According to r2SCAN, AlAuHf (space group P6₃/mmc) has a unit-cell volume of 107.0 Å³, a number of formula units Z of 2 and a volume per atom of 17.83 Å³.
According to SevenNet-0 (machine-learned potential), CoWGe (space group P-62m) has a unit cell volume (9 atoms) of 121.9 Å³.
At the r2SCAN+U level, Cu₂AcLaO₆ (space group R32) shows a conventional cell volume (hexagonal axes, Z = 3) of 354.6 Å³.
According to r2SCAN+D3(BJ), Zn₅MgSe₄Te₂ (space group P31m) has a cell volume V (12 atoms) of 297.9 Å³.
At the r2SCAN level, CaTaNO2 (space group Pmc21) shows a volume of the unit cell (10 atoms) of 126.4 Å³.
At the PET-OMat-S (machine-learned potential) level, Li2HgSiS2Se2 (space group Ama2) shows a unit-cell volume (Z = 4) of 744.7 Å³.
According to PBEsol, Fe2Mn2Al (space group R-3m) has a conventional cell volume (hexagonal axes, Z = 3) of 165.3 Å³ and a volume per atom of 11.02 Å³.
At the MACE-MPA-0 (machine-learned potential) level, W5Co (space group Cmmm) shows a cell volume (12 atoms) of 182.6 Å³.